Simulation summary

Crystal	Space group	Method	Result
CuC₅NH₃I₄	P1̄, no. 2	r2SCAN+rVV10	mh at 11° to [100] 0.63 m_e; mh* (12° from c) 5.2 m_e
Re₂KCs₃N₆	Cmc2₁, no. 36	DD-r2SCANH with spin-orbit coupling	smallest vertical gap relative to the band gap Eg, both from DD-r2SCANH 0.05 eV